Computed values

r2SCAN+rVV10 gives monoclinic AgNaRbSb (P21/m) an energy above hull of 7 meV/atom, a cohesive energy of 2.42 eV/atom, a density of 4.53 g/cm³ and a formation energy with spin-orbit coupling of -0.440 eV/atom.
r²SCAN predicts that orthorhombic BaCrO4 (Pnma) has an energy above hull of 0.0 meV/atom, a cohesive energy of 5.40 eV/atom and a density of 4.55 g/cm³. Measurements on it find a density of 4.498 g/cm³ (orthorhombic, barite type).
r2SCAN+rVV10 gives tetragonal Cs5Se3 (I4/m) an energy above hull of 2 meV/atom, a cohesive energy of 2.78 eV/atom and a density of 4.61 g/cm³.
r2SCAN+U predicts that tetragonal Ba2Cu2CmNbO8 (P4/mmm) has an energy above hull of 0.0 meV/atom, a density of 7.69 g/cm³, a net moment of 0.00 μB per formula unit and a formation energy with spin-orbit coupling of -2.628 eV/atom.
r2SCAN+rVV10 predicts that rhombohedral CuSr2Zn (R3m) has an energy above hull of 0.0 meV/atom, a cohesive energy of 2.55 eV/atom and a density of 3.93 g/cm³.
r2SCAN+U+rVV10 gives trigonal CoI6Mg2 (P-31m) an energy above hull of 5 meV/atom, a density of 4.81 g/cm³ and a formation energy with spin-orbit coupling of -0.884 eV/atom.
r2SCAN+rVV10 predicts that In2GaI3 (Immm) has an energy above hull of 94 meV/atom, a cohesive energy of 2.51 eV/atom, a density of 4.88 g/cm³ and a formation energy with spin-orbit coupling of -0.378 eV/atom.
r2SCAN+U predicts that trigonal Br6KPu2 (P-31m) has an energy above hull of 0.0 meV/atom and a density of 4.73 g/cm³.
r²SCAN predicts that orthorhombic KMo2O8Y (Pbcn) has an energy above hull of 0.0 meV/atom, a cohesive energy of 5.89 eV/atom and a density of 4.00 g/cm³. In the lab, KMo2O8Y (Pbcn) shows a density of 4.1 g/cm³ (orthorhombic, directly measured).
r2SCAN+rVV10 predicts that C15H19IN2O2S (P-1) has an energy above hull of 172 meV/atom, a cohesive energy of 4.67 eV/atom, a density of 1.72 g/cm³ and a formation energy with spin-orbit coupling of -0.172 eV/atom.
r²SCAN gives rhombohedral H6K4Ru (R-3c) an energy above hull of 17 meV/atom, a cohesive energy of 2.44 eV/atom and a density of 2.29 g/cm³.
r2SCAN+U gives orthorhombic F6FeFrMg (Imma) an energy above hull of 0.0 meV/atom, a density of 4.93 g/cm³ and a formation energy with spin-orbit coupling of -3.186 eV/atom.
r²SCAN gives rhombohedral CaLa2O6Ti (R-3) an energy above hull of 32 meV/atom, a cohesive energy of 6.72 eV/atom and a density of 5.64 g/cm³.
r²SCAN predicts that MgF2 (I41/amd) has an energy above hull of 41 meV/atom, a cohesive energy of 4.95 eV/atom and a density of 2.88 g/cm³. Experimentally, MgF2 (P42/mnm) has a cohesive energy of 1471 kJ/mol (atomization energy of the solid). Experimentally, MgF2 (sellaite, P42/mnm) has a density of 3.18 g/cm³.
r2SCAN+rVV10 predicts that monoclinic K2PbTe4Th (P2/m) has an energy above hull of 3 meV/atom, a cohesive energy of 3.89 eV/atom, a density of 5.68 g/cm³ and a formation energy with spin-orbit coupling of -1.194 eV/atom.
r²SCAN gives cubic Mg6O8Ti (Fm-3m) an energy above hull of 32 meV/atom, a cohesive energy of 5.54 eV/atom and a density of 3.57 g/cm³.
r²SCAN gives Pb4EuSb3O13 (Cm) an energy above hull of 0.0 meV/atom, a cohesive energy of 4.47 eV/atom, a density of 8.27 g/cm³ and a formation energy with spin-orbit coupling of -1.648 eV/atom.
r²SCAN gives cubic AlCrRuTi (F-43m) an energy above hull of 0.0 meV/atom, a cohesive energy of 5.12 eV/atom and a density of 6.67 g/cm³.
r²SCAN gives orthorhombic Pd3Se8Ta2 (Pbam) an energy above hull of 0.0 meV/atom, a cohesive energy of 4.44 eV/atom, a density of 7.12 g/cm³ and a formation energy with spin-orbit coupling of -0.710 eV/atom.
r2SCAN+rVV10 gives tetragonal K2Li2Se4Ti (I-42m) an energy above hull of 70 meV/atom, a cohesive energy of 3.70 eV/atom and a density of 2.62 g/cm³.
r²SCAN predicts that rhombohedral BiCaIn2O6 (R3) has an energy above hull of 61 meV/atom, a cohesive energy of 4.50 eV/atom, a density of 6.92 g/cm³ and a formation energy with spin-orbit coupling of -1.829 eV/atom.
r2SCAN+U gives monoclinic CsK2NpO4 (C2/m) an energy above hull of 31 meV/atom and a density of 5.27 g/cm³.
r2SCAN+U predicts that orthorhombic CaCu3O4 (Cmmm) has an energy above hull of 60 meV/atom and a density of 5.08 g/cm³.
r2SCAN+rVV10 gives monoclinic Bi2BrRhSe4 (C2/m) an energy above hull of 33 meV/atom, a cohesive energy of 3.41 eV/atom, a density of 7.41 g/cm³ and a formation energy with spin-orbit coupling of -0.453 eV/atom.